Calculated properties

We ran PBEsol+DMFT on PtNiTe<sub>4</sub> [P2/m] and found that its electronic heat capacity coefficient γ is 7.794 mJ/(mol K²).
When La<sub>2</sub>Rh<sub>3</sub>Pt [R-3m] is calculated with PBEsol+DMFT, the electronic heat capacity coefficient γ is 9.678 mJ/(mol K²).
When a two-dimensional structure of beta-TcCl<sub>3</sub> (2 layers thick) is calculated with PBEsol+DMFT, the electronic heat capacity coefficient γ is 32.080 mJ/(mol K²).
When ScNbSi [P4/nmm] is calculated with PBEsol+DMFT, the electronic heat capacity coefficient γ is 9.978 mJ/(mol K²).
When BaYMn<sub>4</sub>P<sub>4</sub> [P4/mmm] (1.5 GPa) is calculated with PBEsol+DMFT, the electronic heat capacity coefficient γ is 87.86 mJ/(mol K²).
We ran PBEsol+DMFT on NiRhAgCu3 [I4/mmm] and found that its electronic heat capacity coefficient γ is 26.958 mJ/(mol K²).
We ran PBEsol+DMFT on CoNi<sub>5</sub> [P-62m] (ε<sub>biax</sub> = -1% in the (0001) plane) and found that its electronic heat capacity coefficient γ is 136.68 mJ/(mol K²).
We ran PBEsol+DMFT on NiAlSb [F-43m] and found that its electronic heat capacity coefficient γ is 2.115 mJ/(mol K²).